DFT results

BaNb7O9 (space group P4/mmm) by PBEsol+DMFT at 600 K -> magnetic ions' share of the states at the poorer edge of the gap by DMFT, taken as 0 if there is no gap or a wide band sets it 0.00 %
Fe6ZnAlC2 (space group R-3m), double counting: fixed, bands: r2scan, kelvin: 600 by r2SCAN+DMFT at 600 K with a fixed double counting -> magnetic ions' share of the states at the poorer edge of the gap by DMFT, taken as 0 if there is no gap or a wide band sets it 0.00 %
Co3Cu5 (space group P4/mmm), double counting: fixed, bands: pbesol, kelvin: 600 by PBEsol+DMFT at 600 K with a fixed double counting -> magnetic ions' share of the states at the poorer edge of the gap by DMFT, taken as 0 if there is no gap or a wide band sets it 0.00 %
Ca2CuNiN2 (space group P4_2/mnm), double counting: fixed, bands: r2scan, kelvin: 600 by r2SCAN+DMFT at 600 K with no U on the anions and a fixed double counting -> magnetic ions' share of the states at the poorer edge of the gap by DMFT, taken as 0 if there is no gap or a wide band sets it 0.00 %
LiTi(CN2)2 (space group R-3m), double counting: fixed, bands: r2scan, kelvin: 600 by r2SCAN+DMFT at 600 K with a fixed double counting -> magnetic ions' share of the states at the poorer edge of the gap by DMFT, taken as 0 if there is no gap or a wide band sets it 0.00 %
Nb2Mn3Ni (space group P6_3/mmc) by PBEsol+DMFT at 600 K with a fixed double counting -> magnetic ions' share of the states at the poorer edge of the gap by DMFT, taken as 0 if there is no gap or a wide band sets it 0.00 %
Ca2NiPdNH (space group Pmmm), double counting: fixed, bands: pbesol, kelvin: 600 by PBEsol+DMFT at 600 K with a fixed double counting -> magnetic ions' share of the states at the poorer edge of the gap by DMFT, taken as 0 if there is no gap or a wide band sets it 0.00 %
Ga2V3S6 (space group R32), double counting: fixed, bands: pbesol, kelvin: 600 by PBEsol+DMFT at 600 K with a fixed double counting -> magnetic ions' share of the states at the poorer edge of the gap by DMFT, taken as 0 if there is no gap or a wide band sets it 0.00 %
Mo2MnB4 (space group Immm), double counting: fixed, bands: r2scan, kelvin: 600 by r2SCAN+DMFT at 600 K with a fixed double counting -> magnetic ions' share of the states at the poorer edge of the gap by DMFT, taken as 0 if there is no gap or a wide band sets it 0.00 %
FePd2Pt (space group P4/mmm), double counting: fixed, bands: r2scan, kelvin: 600 by r2SCAN+DMFT at 600 K with a fixed double counting -> magnetic ions' share of the states at the poorer edge of the gap by DMFT, taken as 0 if there is no gap or a wide band sets it 0.00 %, mean lasting moment of the Fe atoms by DMFT 2.95 μB
LiCuMg5NiO8 (space group Immm), double counting: fixed, bands: r2scan, kelvin: 600 by r2SCAN+DMFT at 600 K with a fixed double counting -> magnetic ions' share of the states at the poorer edge of the gap by DMFT, taken as 0 if there is no gap or a wide band sets it 0.00 %
NiTi6N7 (space group C2/m) by PBEsol+DMFT at 600 K with a fixed double counting -> magnetic ions' share of the states at the poorer edge of the gap by DMFT, taken as 0 if there is no gap or a wide band sets it 0.00 %
Ti3Mn (space group Immm) by PBEsol+DMFT at 600 K with a fixed double counting -> magnetic ions' share of the states at the poorer edge of the gap by DMFT, taken as 0 if there is no gap or a wide band sets it 0.00 %
Li3MgNiZn3P4 (space group P-43m), u: 5.0, double counting: fixed, kelvin: 600 by PBEsol+DMFT at 600 K with U = 5 eV and a fixed double counting -> magnetic ions' share of the states at the poorer edge of the gap by DMFT, taken as 0 if there is no gap or a wide band sets it 0.00 %
MnRhBe2 (space group Fm-3m), double counting: fixed, bands: pbesol, kelvin: 600 by PBEsol+DMFT at 600 K with a fixed double counting -> magnetic ions' share of the states at the poorer edge of the gap by DMFT, taken as 0 if there is no gap or a wide band sets it 0.00 %
FeCo4Al3 (space group P4/mmm) by r2SCAN+DMFT at 600 K with a fixed double counting -> magnetic ions' share of the states at the poorer edge of the gap by DMFT, taken as 0 if there is no gap or a wide band sets it 0.00 %